Simulation summary

r2SCAN meta-GGA run on VIr (space group Cmmm) finished: max. atomic-sphere spin moment ms = 0.68 Bohr magnetons
r2SCAN meta-GGA run on KNaC2 (space group Pnma) finished: nearest-neighbour C–C distance = 1.26 Å, minimum Na–C interatomic distance = 2.60 Å, minimum K–C interatomic distance = 3.04 Å
r2SCAN meta-GGA run on Mg2Pt3As (space group R-3m) finished: incompressibility = 153 GPa
a learned potential, on slabs that it relaxed and DFT didn't run on 2H-BaNiO3 finished: ⟨γ⟩_Wulff (MLIP-relaxed slabs, not DFT-relaxed) = 1.04 J/m^2, fractional contribution of the dominant facet family to the Wulff surface area, using MLFF-relaxed rather than DFT-relaxed slabs = 67 %, flatness of the Wulff construction from slabs optimized with a machine-learned interatomic potential and not with DFT = 1, equilibrium morphology elongation (slabs optimised with an ML potential, not with DFT) = 2.11, Wulff particle sphericity Ψ (surface slabs relaxed by a machine-learning force field, not DFT) = 0.87
TASK run on In3AlSb3As (space group Cm) finished: hole effective mass mh* harmonically averaged over directions = 0.124 m0
r2SCAN meta-GGA run on LaY3Sc4O12 (space group Pm), at 300 K finished: frequency at which the normalised accumulated lattice thermal conductivity reaches 50% = 63 cm^-1, frequency at which the normalised accumulated lattice thermal conductivity reaches 90% = 277 cm^-1
r2SCAN+rVV10 run on ZnTe(110) grown on AlInAs2(100) [zincblende (110)] (remark: not checked against measurements) finished: valence band step from AlInAs2 to ZnTe = 0.07 eV, conduction band step from AlInAs2 to ZnTe = 0.52 eV
r2SCAN meta-GGA run on Pt3Ga (space group I4/mcm) finished: electronic density of states N(EF) with SO coupling = 0.56 per eV per atom
DFT (PBEsol) run on TaHf3C4 (space group Pm-3m) finished: incompressibility = 274 GPa
r2SCAN meta-GGA run on BaMo2O4(PO4)2 (space group P2_1/c), at 300 K finished: heat-carrier mean free path (median) = 14 nm, median phonon group velocity (heat-carrying modes) = 2.3 km/s, median τph (heat carriers) = 6.4 ps
r2SCAN meta-GGA run on InBF4 (space group Pmn2_1) finished: electron DOS mass mde = 1.6 m0, effective DOS Nc (T = 300 K) = 4.9e+19 per cm³, energy difference between the first and second conduction bands = 0.00 eV, hole mass = 2.5 m0, valence-band density-of-states effective mass = 8.4 m0, VB effective density of states at 300 K = 6.1e+20 per cm³
HLE17 run on MgGaAlSeSTe2 (space group P1), +1.5% biaxial strain in the (010) plane, other dimensions held finished: theoretical direct band gap = 2.227 eV
HSE06 hybrid DFT run on RbNaTcF6 (space group P-31c) finished: theoretical E_gap = 4.52 eV
HSE06 hybrid DFT run on NaAgMoCl6 (space group P-31c) finished: theoretical direct band gap = 1.31 eV
r2SCAN+rVV10 run on W(110) on HfN(110) (rock salt structure) finished: W_sep = 4.34 J/m^2, work of adhesion (capped at twice the metal surface energy) = 4.34 J/m^2, contact angle θ = 83.7 degrees, metal–substrate distance = 2.23 Å
mBEEF run on InCu2Sn4 (space group R-3m), +2% biaxial strain in the (11-20) plane finished: N(E) within ~0.2 eV of EF = 0.395 states/eV per atom